First-principles data

Compound & Symmetry & lab value & Theory & Vibrational contribution to the entropy at 50 K [J/(mol K)] & Vibrational contribution to the entropy at 100 K [J/(mol K)] & Vibrational contribution to the entropy at 200 K [J/(mol K)] & Vibrational contribution to the entropy at 298 K [J/(mol K)] & Vibrational contribution to the entropy at 600 K [J/(mol K)] & Vibrational contribution to the entropy at 1000 K [J/(mol K)] \\
\hline
Tb7CoI12 & R-3 & - & r2SCAN+rVV10 & 206 & 456 & 770 & 964 & 1308 & 1562 \\
M'-europium orthotantalate (EuTaO4) & - & - & DFT (r2SCAN) & 8.4 & 31.8 & 81.6 & 123.0 & 213.0 & 286.2 \\
RhIn$_2$S$_4$ & Imma & - & DFT (r2SCAN) & 25.2 & 70.7 & 154.7 & 215.6 & 331.8 & 420.0 \\
niobium(V) oxychloride (NbOCl$_3$) & P$\bar{4}$2$_1$m & NbOCl3 (P42/mnm): standard entropy 38 cal/(mol K) (298 K) & r2SCAN+rVV10 & 20.5 & 55.0 & 111.5 & 152.5 & 233.0 & 295.0 \\